r2SCAN predicts that tetragonal PdAg3 [I4/mmm, tetragonal] has a plasma frequency of 7.41 eV, a rms Fermi velocity of 11.7 ×10⁵ m/s, a resistivity times mean free path of 10.7 ×10⁻¹⁶ Ω m², a lowest plasma frequency of 7.33 eV, a highest plasma frequency of 7.57 eV and a resistivity times mean free path along best axis of 10.1 ×10⁻¹⁶ Ω m².